DFT results

Crystal & Symmetry & Theory & Remark & Result \\
\hline
CuRh & P4mm, no. 99 & r2SCAN & - & unit-cell volume (6 atoms) 76.37 Å³ \\
CdPb₃Se₄ & I4/mmm, no. 139 & HSE06 & - & cell volume 445.4 Å³; number of formula units Z 2 \\
Al₂AsSb & P3m1, no. 156 & PET-MAD-S 1.6 (machine-learned potential) & - & volume of the conventional unit cell 104.8 Å³; number of formula units Z 1 \\
VTa₃Hf₂C₆ & P3̄m1, no. 164 & PBEsol & - & unit cell volume (12 atoms) 131.7 Å³ \\
NaZn4As3 & P4/mmm & PBEsol & - & cell volume 162.0 Å³; number of formula units Z 1 \\
rocksalt InAs & - & PBEsol+D3 & - & volume of the unit cell (8 atoms) 176.1 Å³; volume per atom 22.01 Å³ \\
CdHg₂Se₂S & Cmc2₁, no. 36 & r2SCAN+rVV10 & - & conventional cell volume 663.1 Å³; number of formula units Z 4 \\
Ta₄Zr₄SiGe₃ & Amm2, no. 38 & r2SCAN & - & volume of the conventional unit cell 444.3 Å³; number of formula units Z 2 \\
AlCuAuZr & F4̄3m, no. 216 & SOGGA11 & - & cell volume (16 atoms) 272.5 Å³ \\
gamma-Fe₂SiO₄ & Fd3̄m, no. 227 & r2SCAN+U & - & cell volume V (Z = 8) 561.7 Å³ \\
Sc₂S₅ & Fmmm, no. 69 & r2SCAN+rVV10 & - & volume of the unit cell 661.6 Å³; number of atoms in the cell 28 \\
SiO₂ & P3₁21, no. 152 & PBE+D3 & - & volume of the unit cell 112.4 Å³; number of formula units Z 3 \\
Sn₃HfSSe₇ & P3m1, no. 156 & LDA & - & unit cell volume (Z = 1) 286.2 Å³ \\
Li3AlGa2O6 & Cm & MACE-MPA-0 (machine-learned potential) & - & volume of the conventional unit cell (24 atoms) 263.7 Å³ \\
MoNbS₄ & Cm, no. 8 & rVV10 & - & conventional cell volume (12 atoms) 229.3 Å³ \\
ZnGaScO₄ & Imma, no. 74 & SevenNet-0 (machine-learned potential) & - & volume of the conventional unit cell 323.7 Å³; number of atoms in the cell 28 \\
Mg2Bi3As & C2 & rVV10 & - & conventional cell volume (Z = 2) 381.9 Å³ \\
ZnSb₂ & P2₁/c, no. 14 & r2SCAN & - & cell volume V (24 atoms) 744.7 Å³ \\
Fe₂U₃Si₇ & Cmmm, no. 65 & r2SCAN & - & unit cell volume (Z = 2) 395.5 Å³ \\
In2HfBr2I4 & C2/m & HSE06 & - & unit cell volume 720.7 Å³; number of formula units Z 2; volume per atom 40.04 Å³ \\
MnPb₂NSb & P4/mmm, no. 123 & r2SCAN & not the ground state & unit cell volume (Z = 1) 115.4 Å³ \\
ZnIr₃ & P6̄m2, no. 187 & HSE06 & - & cell volume V 55.68 Å³; number of formula units Z 1 \\
ScBN₂ & C2/m, no. 12 & LDA & - & volume of the conventional unit cell (Z = 6) 213.6 Å³ \\
Pb₂SeTe & I4̄2d, no. 122 & HSE06 & - & cell volume V 705.5 Å³; number of atoms in the cell 16; volume per atom 44.09 Å³ \\
PdNiVTi₅ & Pmm2, no. 25 & rMS-RPBEl & - & unit cell volume 121.4 Å³; number of atoms in the cell 8; volume per atom 15.18 Å³ \\
Al₄Sc₃LaO₁₂ & Im3̄m, no. 229 & PBEsol & - & conventional cell volume (Z = 2) 389.8 Å³ \\
NaKH₂ & P4/mmm, no. 123 & PBE & - & conventional cell volume 75.02 Å³; number of formula units Z 1; volume per atom 18.76 Å³ \\
CaK₂Br₄ & I4/mmm, no. 139 & r2SCAN & - & unit cell volume 527.1 Å³; number of atoms in the cell 14 \\
Mg₂BaP₂ & I4/mmm, no. 139 & PET-OMat-S (machine-learned potential) & - & conventional cell volume (10 atoms) 243.3 Å³ \\
Ti₂PS₂ & C2/m, no. 12 & HSE06+D3(BJ) & - & conventional cell volume (Z = 2) 164.1 Å³ \\
Mn₃WMo₂Nb₃Ta₃ & Imm2, no. 44 & r2SCAN & - & unit cell volume (Z = 2) 372.1 Å³ \\
MoTiN₂ & P6₃/mmc, no. 194 & r2SCAN & - & volume of the conventional unit cell 78.48 Å³; number of atoms in the cell 8 \\